At the r2SCAN level, Zr6CO2 in P-31m shows a shortest Zr–C bond length of 2.29 Å and a shortest Zr–O bond length of 2.31 Å.
At the r2SCAN+rVV10 level, trigonal KGaPaBr6 in P-31c, #163 shows a potassium electric field gradient (V_zz) of 0.44 ×10²¹ V/m², an EFG asymmetry parameter η at the K site of 0.00, a magnitude of C_Q(K) of 0.642 MHz, a max. NQR freq. (K) of 0.321 MHz, a gallium electric field gradient (V_zz) of 0.48 ×10²¹ V/m² and an EFG asymmetry parameter η at the Ga site of 0.00.
According to r2SCAN, PrCuIn in P-62m has a mean on-site interatomic force constant (IFC) for Pr of 84 N/m, a mean on-site interatomic force constant (IFC) for Cu of 55 N/m and a mean on-site interatomic force constant (IFC) for In of 81 N/m.
At the N12 level, tetragonal Ti2PtSiGe in I4/m, #87 shows an electronic density of states near the Fermi level (within about 0.4 eV) of 0.664 states/eV per atom.